First-principles data

Within r2SCAN+rVV10 with HSE06 band edges, a SnO/PdS₂ van der Waals heterostructure (remark: this method failed a lab check: barrier for holes) is found to have an E_v(PdS₂) - E_v(SnO) of -0.0142 eV.

Within r2SCAN+rVV10 with HSE06 band edges, a BiClTe/GaS van der Waals heterostructure (remark: this method failed a lab check: barrier for holes) is found to have an E_v(GaS) - E_v(BiClTe) of -0.860 eV.